DFT results

GGA-PBEsol run on KFrF2 (R-3m, rhombohedral) finished: conventional cell volume (hexagonal axes) = 279.2 Å³, number of formula units Z = 3, volume per atom = 23.27 Å³
GGA-PBEsol run on AgSe3 (Im-3m, cubic) finished: conventional cell volume (Z = 2) = 169.2 Å³
DFT-LDA run on CaLaPdCu (F-43m) finished: conventional cell volume = 344.2 Å³, number of formula units Z = 4
PET-OMAD-S (machine-learned potential) run on ZnBaOS (Pca2_1, orthorhombic) finished: conventional cell volume = 329.1 Å³, number of atoms in the cell = 16